According to r2SCAN meta-GGA, Ba<sub>2</sub>MnTaS<sub>6</sub> in Fm-3m, #225 has a magnetic moment per formula unit of 0.00 μB. According to r2SCAN meta-GGA, Sc<sub>4</sub>TiN<sub>5</sub> in C2/m, #12 has a M<sub>tot</sub> of 0.00 μB per formula unit. According to r2SCAN meta-GGA, Cd2ZnAlSi2As5S in P1 has a total spin moment of 0.00 μB/formula unit. At the r²SCAN+rVV10 level, AgCdInSe<sub>3</sub> in Cm, #8 shows a net moment of 0.00 μB/formula unit. At the r2SCAN meta-GGA level, Y4WN4 in P4/nmm shows a magnetic moment of 0.00 μB/formula unit. According to r²SCAN+rVV10, Rb3Mg2NpSe6 in C2/m has a total spin moment per formula unit of 0.00 μB. According to optB88-vdW, MnFe<sub>2</sub>Pd<sub>3</sub>Ni<sub>6</sub> in Pm, #6 (remark: another spin order may be lower) has a total spin moment of 13.99 μB per formula unit. According to r2SCAN meta-GGA, KBaCu<sub>2</sub>P<sub>2</sub> in P-3m1, #164 has a magnetic moment of 0.00 μB/formula unit. At the r2SCAN meta-GGA level, GdMg<sub>3</sub> in Fm-3m, #225 shows a total magnetic moment of 0.00 μB/formula unit. According to r2SCAN meta-GGA, La<sub>2</sub>MnGa<sub>10</sub> in I4/mmm, #139 has a total magnetic moment of 2.75 μB/formula unit. At the r²SCAN+rVV10 level, MgCdSiS<sub>4</sub> in I-4, #82 shows a magnetic moment of 0.00 μB/formula unit. According to r²SCAN+rVV10, ZrMnSbN in P4/nmm, #129 has a total spin moment of 0.00 μB per formula unit. At the r2SCAN meta-GGA level, MgPdCu3Bi in R3m shows a net moment of 0.00 μB/formula unit. According to r²SCAN+rVV10, Cs<sub>6</sub>SbOBr in F-43m, #216 has a total magnetic moment per formula unit of 0.00 μB. At the v2-sregTM level, Fe<sub>6</sub>PtPd in Fm-3m, #225 (remark: another spin order may be lower) shows a magnetic moment of 16.73 μB per formula unit. According to WC, B1 chromium(III) nitride (remark: not the ground state) has a magnetic moment per formula unit of 1.91 μB. At the HSE06 hybrid DFT level, Cu<sub>3</sub>O<sub>2</sub> in Cmmm, #65 shows a magnetic moment of 0.00 μB/formula unit. According to r2SCAN meta-GGA, ScS<sub>2</sub> in P2/c, #13 has a magnetic moment of 0.00 μB/formula unit. At the r2SCAN meta-GGA level, BaZr(BO3)2 in R-3c shows a total spin moment of 0.00 μB/formula unit. According to r²SCAN+U, LiMg<sub>2</sub>NiO<sub>4</sub> in Cmce, #64 (remark: the magnetic order is undecided) has a M<sub>tot</sub> of 0.00 μB per formula unit. According to r2SCAN meta-GGA, GdPt<sub>3</sub> in P6<sub>3</sub>/mmc, #194 has a magnetic moment per formula unit of 0.00 μB. According to HSE06 hybrid DFT, Li<sub>2</sub>WO<sub>4</sub> (dilithium tungstate) in Fmm2, #42 has a net magnetic moment of 0.00 μB/formula unit. At the r2SCAN meta-GGA level, Pt<sub>2</sub>TiGe in Fm-3m, #225 shows a total magnetic moment per formula unit of 0.00 μB. According to DFT (PBEsol), Hf2Mo3C4 in C2/m has a M<sub>tot</sub> of 0.00 μB per formula unit.